{"compound": "MnScC₂", "space_group": "P4/nmm", "method": "DFT (PBEsol)", "remark": "other calculations of this phase find no net moment", "total magnetic moment [μB per formula unit]": 1.03}
{"compound": "CaHfO3", "space_group": "Cmcm", "method": "r2SCANh", "total magnetic moment [μB per formula unit]": 0.00}